DFT results

Within r²SCAN, ISbTe2Zn4 (space group I-42m, no. 121) is found to have a volume of the unit cell (Z = 2) of 475.4 Å³.
Ge2V (space group P6_222, no. 180) was studied in PBEsol, where its volume of the unit cell (Z = 3) equals 127.9 Å³ and its volume per atom equals 14.21 Å³.
F3FeRb (space group C2/c, no. 15) was studied in r²SCAN+U, where its volume of the unit cell (Z = 4) equals 335.4 Å³.
Within r²SCAN, GeLiOsV (space group F-43m, no. 216) is found to have a volume of the unit cell of 209.2 Å³ and a number of formula units Z of 4.
Within r²SCAN, Cu2NiP3V18 (space group P3, no. 143) is found to have a volume of the unit cell of 299.1 Å³ and a number of formula units Z of 1.
Within PBE, delta-H2Ti (space group Fm-3m, no. 225) is found to have a volume of the unit cell (Z = 4) of 86.46 Å³ and a volume per atom of 7.205 Å³.
Within PET-MAD-S 1.6+D3(BJ) (machine-learned potential), CdSnF6 (space group P4/mmm) is found to have a volume of the unit cell of 152.5 Å³, a number of atoms in the cell of 8 and a volume per atom of 19.06 Å³.
Ti9In2GaN3 (space group P-3m1) was studied in PET-OMat-S (machine-learned potential), where its volume of the unit cell (15 atoms) equals 218.2 Å³ and its volume per atom equals 14.55 Å³.
CaAgSbO4 (space group I-4) was studied in r²SCAN, where its volume of the unit cell (14 atoms) equals 271.1 Å³.
O6RuSnY (space group P-31c, no. 163) was studied in r²SCAN, where its volume of the unit cell (18 atoms) equals 230.2 Å³ and its volume per atom equals 12.79 Å³.
Al4Ge2RhY2 (space group I4/mmm, no. 139) was studied in r²SCAN, where its volume of the unit cell (Z = 2) equals 343.4 Å³.
Within HSE06+D3, Pb2CdW6S14Cl14 (space group R-3) is found to have a volume of the unit cell (hexagonal axes, 111 atoms) of 2496 Å³.
MnPdSb2Ti2 (space group R3m, no. 160) was studied in r²SCAN, where its volume of the unit cell (hexagonal axes) equals 346.1 Å³, its number of atoms in the cell equals 18 and its volume per atom equals 19.23 Å³.
Within r²SCAN, rock-salt ScP (space group Fm-3m) is found to have a volume of the unit cell (8 atoms) of 150.9 Å³.
C6H8O5 (space group P2/c, no. 13) was studied in rVV10, where its volume of the unit cell (Z = 4) equals 629.4 Å³ and its volume per atom equals 8.282 Å³.
Within r²SCAN, Co4Ga3Ta (space group Pmmn, no. 59) is found to have a volume of the unit cell (Z = 2) of 197.0 Å³.
In2Al5P3As4 (space group R3m) was studied in GFN1-xTB (tight binding), where its volume of the unit cell (hexagonal axes) equals 959.3 Å³ and its number of atoms in the cell equals 42.
Within r²SCAN, Ag5CsF8 (space group C2/m, no. 12) is found to have a volume of the unit cell of 460.3 Å³ and a number of formula units Z of 2.
Within rVV10, AuCl3 (space group P21/c) is found to have a volume of the unit cell of 414.9 Å³ and a number of formula units Z of 4.
Within RPBE, hcp Cd (space group P63/mmc) is found to have a volume of the unit cell of 48.64 Å³ and a number of atoms in the cell of 2.
ZrV4Mo5 (space group P4/mmm) was studied in r²SCAN, where its volume of the unit cell (10 atoms) equals 151.2 Å³ and its volume per atom equals 15.12 Å³.
Within r²SCAN, Ru2Si2Tm (space group I4/mmm, no. 139) is found to have a volume of the unit cell (10 atoms) of 162.0 Å³.
Within r²SCAN+rVV10, C16H18Cu3N2O18P4 (space group P-1, no. 2) is found to have a volume of the unit cell (61 atoms) of 592.3 Å³.
CuO2Ru (space group R-3m, no. 166) was studied in r²SCAN, where its volume of the unit cell (hexagonal axes, 12 atoms) equals 134.8 Å³.